When magnesium dimolybdate (MgMo₂O₇) in P2₁/c is calculated with r2SCAN, the heat capacity C_v at 50 K is 41 J/(mol K), the heat capacity C_v at 100 K is 88 J/(mol K), the heat capacity C_v at 200 K is 150 J/(mol K), the heat capacity C_v at 298 K is 182 J/(mol K), the heat capacity C_v at 600 K is 224 J/(mol K) and the heat capacity C_v at 1000 K is 239 J/(mol K).
We ran r2SCAN on Ni5As2 in P63cm and found that its energy above the ground-state hull is 3 meV per atom, its cohesive energy is 4.36 eV per atom, its total DOS at the Fermi energy is 0.46 per eV per atom, its γ_bare is 7.49 mJ/(mol K²) and its density is 9.01 g cm⁻³.